First-principles data

tetragonal Ti4RhZn (P4/mmm) was studied in r2SCAN meta-GGA, where its average Bader charge of Rh equals -1.64 e and its average Bader charge of Zn equals -1.10 e.

Within r²SCAN+U, orthorhombic MgFeScO4 (Imma) is found to have an elastic stiffness C11 of 275 GPa, an elastic stiffness C12 of 99.8 GPa, an elastic stiffness C13 of 130 GPa, an elastic stiffness C22 of 314 GPa, an elastic stiffness C23 of 129 GPa and an elastic stiffness C33 of 256 GPa.